Computed values

Task: estimate the HSE06 result for monoclinic Ga3V4Ta4Ge (space group P2/m).
Answer: calculated electronic band gap 0.0 eV

Q: What does r²SCAN give for monoclinic Sn9TiO20(11-1) surface (space group C2/m) (terminated by 5 O, with TiSn4 beneath, from the bulk band edges)?
A: The conduction band minimum below the vacuum level is 6.0 eV.

Task: estimate the r²SCAN result for monoclinic RhSc2Na3O6 (space group C2/m).
Answer: electron occupation of the 3d subshell per scandium atom 1.2, barycentre of the filled part of the Sc 3d band referenced to the valence band edge E_v -3.62 eV, electron occupation of the 4d subshell per rhodium atom 7.4, barycentre of the filled part of the Rh 4d band referenced to the valence band edge E_v -2.06 eV, electron occupation of the 2p subshell per oxygen atom 5.1 and barycentre of the filled part of the O 2p band referenced to the valence band edge E_v -3.18 eV

Q: What does HSE06+SOC give for orthorhombic SnAg2SeS2 (space group Cmc2_1)?
A: The number density of carriers of each sign without doping at 600 K is 1.3e+15 cm⁻³ and the number density of carriers of each sign without doping at 900 K is 7.8e+16 cm⁻³.

Q: What does r2SCAN with HSE06 band edges give for an oxygen vacancy (VO) in triclinic Bi2S6O21 (space group P-1) (Wyckoff position 2i (0.23, 0.7, 0.03), at the chemical potential limit that most favours the defect) (remark: further charges may be stable)?
A: The formation energy at the VBM for charge state +1 is -1.01 eV, the formation energy at the VBM for charge state 0 is 0.22 eV, the formation energy at the VBM for charge state -1 is 4.12 eV and the formation energy at the VBM for charge state -2 is 9.17 eV.

Task: estimate the HSE06+SOC result for monoclinic barium diselenide (space group C2/c).
Answer: undoped Seebeck coefficient at 900 K -767 μV/K

Task: estimate the r²SCAN result for tetragonal Sn5AuP4 (space group I4/mmm).
Answer: unscreened intraband plasma energy 6.86 eV, minimum Drude plasma frequency over polarization directions 4.71 eV, energy of the lowest plasmon mode 15.92 eV, localized surface plasmon resonance quality factor −ε_1/ε_2 at 633 nm 0.47, percentage of solar radiation absorbed by an opaque slab 27 % and luminous transmittance T_lum for a 10 nm thin film 13 %

Q: What does r²SCAN give for orthorhombic Zr2ZnSrN4 (space group Cmcm)?
A: The absolute value of the nuclear quadrupole coupling constant of zinc is 8.58 MHz, the highest ν_NQR(Zn) is 2.38 MHz, the Zr-site V_zz is 3.35 ×10²¹ V/m², the η of the EFG at Zr is 0.56, the absolute value of the nuclear quadrupole coupling constant of zirconium is 14.2 MHz and the highest ν_NQR(Zr) is 4.05 MHz.

Q: What does r2SCAN+U give for orthorhombic RhNiNa2F8 (space group Cmmm)?
A: The electron occupation of the 3d subshell per nickel atom is 8.1, the barycentre of the filled part of the Ni 3d band referenced to the valence band edge E_v is -2.18 eV, the electron occupation of the 4d subshell per rhodium atom is 6.6, the barycentre of the filled part of the Rh 4d band referenced to the valence band edge E_v is -3.56 eV, the electron occupation of the 2p subshell per fluorine atom is 5.6 and the barycentre of the filled part of the F 2p band referenced to the valence band edge E_v is -3.46 eV.

Q: What does HSE06 give for cubic U3PbTl4O12 (space group Im-3m)?
A: The calculated SOC-corrected band gap is 2.88 eV.

Task: estimate the HSE06 result for an aluminum vacancy paired with substitutional carbon on the aluminum site (VAl–CAl) in α-alumina (remark: the host may rearrange around C_Al–v_Al(-7); C_Al–v_Al(-7) may not be converged; the host may rearrange around C_Al(-3); v_Al can rearrange into a lower defect).
Answer: pairing energy (energy released on pairing) for n-type limit, E_F = E_c -1.41 eV

Task: estimate the RS-DDH result for monoclinic GaSCl (space group P2_1/m).
Answer: calculated direct gap E_g,dir 5.102 eV

Q: What does HSE06 give for triclinic CuSeO4·5H2O(01-1) surface (space group P-1) (terminated by O (out of O2H), with H, OH, OH (out of O2H) and OH beneath, from the bulk band edges)?
A: The conduction band minimum below the vacuum level is 3.7 eV.

Q: What does r2SCAN+rVV10 with HSE06 band edges give for Ru(11-20)/ML TiS3 (remark: the sheet didn't stay whole; this method failed a lab check: a barrier's change between two contacts, against spectra)?
A: The Schottky barrier height for electrons is 0.0715 eV and the Schottky barrier height for holes is 1.04 eV.

Q: What does HSE06 give for delafossite silver aluminate(11-20) surface (space group R-3m) (AgAlO2-terminated, with AgAlO2 beneath, from the bulk band edges)?
A: The surface ionisation energy is 5.8 eV.

Q: What does r²SCAN give for tetragonal Cu3PtU2Si4 (space group P-4m2)?
A: The V/N is 16 Å³/atom.